Calculated properties

triclinic AlPS₂Se₂ [P1] by HSE06 hybrid DFT => electron band mass 0.78 m₀
triclinic Tl₄SiCS₆ [P1̄], (1̄11) slab by r²SCAN+rVV10 (remark: perhaps lowered by a distortion) => specific surface energy 0.2 J m-2
CrRu2MgZn [Pmmn], +0.75% biaxial strain in the (100) plane by r2SCAN meta-GGA => average volume per atom 14 Å³ per atom
tetragonal LaMnGa₆ [P4/mmm] by r2SCAN meta-GGA => electric field gradient (EFG) Vzz at lanthanum nuclei 6.43 ×10²¹ V/m², EFG asymmetry parameter η at the La site 0.00, La quadrupolar coupling magnitude 32.0 MHz, highest NQR transition frequency for La 6.87 MHz, electric field gradient (EFG) Vzz at manganese nuclei -3.56 ×10²¹ V/m², EFG asymmetry parameter η at the Mn site 0.00
monoclinic Ba₂PbIrO₆ [C2/m] by r²SCAN shifted to the HSE06 gap => theoretical optical absorption onset relative to Eg 0.11 eV, direct absorption edge (α = 10 μm⁻¹) 1.29 eV, α at 589 nm (direct transitions only) 8.9 per μm, theoretical maximum power conversion efficiency of a 0.5 μm thick solar cell from direct absorption 27.4 %
Lu₂Ti₂O₇(110)/ScAlN₂(110) [wurtzite (10-10)] by r²SCAN+rVV10 with HSE06 band edges => valence band offset of Lu₂Ti₂O₇ with respect to ScAlN₂ -2.06 eV, conduction band offset of Lu₂Ti₂O₇ with respect to ScAlN₂ -1.99 eV
rhombohedral Au₂GeBi [R3m] by r2SCAN meta-GGA => N(EF) including spin-orbit coupling 0.43 per eV per atom
La2Ir3PtSn4 [P-4m2] by r2SCAN meta-GGA => electric field gradient (EFG) Vzz at lanthanum nuclei 6.86 ×10²¹ V/m², EFG asymmetry parameter η at the La site 0.21, La quadrupolar coupling magnitude 34.1 MHz, highest NQR transition frequency for La 7.28 MHz
tetragonal CrN [I4/mmm] by HSE06 hybrid DFT (remark: doubtful) => theoretical bandgap 1.2 eV
SnSi4Ge5 [R3m] by PET-MAD-S 1.6 (machine-learned potential) => E_f 0.0 eV atom⁻¹
Ruddlesden-Popper Sr₃Fe₂O₆, (101) slab, 3.7 Å film by r2SCAN meta-GGA (remark: not the ground state) => specific surface energy 0.8 J m-2
cubic ThCu₄Hg [F4̄3m] by r2SCAN meta-GGA => shear modulus G 46 GPa, elastic modulus (E) 124 GPa